Simulation summary

Within r2SCAN, harmonic, lanthanum(III) fluoride (LaF₃) (Pm3̄n, #223) is found to have a first phonon band gap edge ratio from r2SCAN (upper/lower, 1 when there is no gap) of 1, an E_ZPE (r2SCAN) of 42.9 meV atom⁻¹ and an entropy of lattice vibrations at 298 K at the r2SCAN level of 111.2 J/(mol K). In the lab, LaF3 (P-3c1) shows a standard entropy of 106.99 J/(mol K) (298 K).
MgRhIn (P4₂/mmc, #131) (at: M) was studied in r2SCAN, harmonic, where its first phonon band gap edge ratio from r2SCAN (upper/lower, 1 when there is no gap) equals 1.19, its E_ZPE (r2SCAN) equals 30.8 meV atom⁻¹, its entropy of lattice vibrations at 298 K at the r2SCAN level equals 102.6 J/(mol K) and its softest M-point phonon frequency from the r2SCAN meta-GGA (imaginary given as negative) equals 24 1/cm.
LiAsN₂ (I4̄2d, #122) was studied in r2SCAN, harmonic, where its first phonon band gap edge ratio from r2SCAN (upper/lower, 1 when there is no gap) equals 1.05, its E_ZPE (r2SCAN) equals 86.3 meV atom⁻¹ and its entropy of lattice vibrations at 298 K at the r2SCAN level equals 53.6 J/(mol K).
GaZr₂NbO₈ (I4̄2m, #121) was studied in r2SCAN, harmonic, where its first phonon band gap edge ratio from r2SCAN (upper/lower, 1 when there is no gap) equals 1, its E_ZPE (r2SCAN) equals 71.1 meV atom⁻¹ and its entropy of lattice vibrations at 298 K at the r2SCAN level equals 214 J/(mol K).
Within r2SCAN+rVV10, harmonic, Ba2PdZn (Amm2) is found to have a first phonon band gap edge ratio from r2SCAN (upper/lower, 1 when there is no gap) of 1.17, an E_ZPE (r2SCAN) of 14.8 meV atom⁻¹ and an entropy of lattice vibrations at 298 K at the r2SCAN level of 206.0 J/(mol K).
Within r2SCAN+rVV10, harmonic, Rb₂PtTe₂ (Immm, #71) is found to have a first phonon band gap edge ratio from r2SCAN (upper/lower, 1 when there is no gap) of 1, an E_ZPE (r2SCAN) of 17.4 meV atom⁻¹ and an entropy of lattice vibrations at 298 K at the r2SCAN level of 241.0 J/(mol K).
Hf₂TiO₆ (Pbcn, #60) was studied in r2SCAN, harmonic, where its first phonon band gap edge ratio from r2SCAN (upper/lower, 1 when there is no gap) equals 1.01, its E_ZPE (r2SCAN) equals 68.6 meV atom⁻¹ and its entropy of lattice vibrations at 298 K at the r2SCAN level equals 170.1 J/(mol K).
Within r2SCAN, harmonic, NbCuSi (Pnma, #62) (element: Cu) is found to have a first phonon band gap edge ratio from r2SCAN (upper/lower, 1 when there is no gap) of 1.46, an E_ZPE (r2SCAN) of 44.6 meV atom⁻¹, an entropy of lattice vibrations at 298 K at the r2SCAN level of 75.9 J/(mol K), a r2SCAN Cu-projected mean phonon frequency ⟨ω⟩ of 184 1/cm, a mean force constant of Cu (r2SCAN) of 144 N/m and a one-dimensional root-mean-square displacement of copper at 0 K from r2SCAN of 0.0404 Å.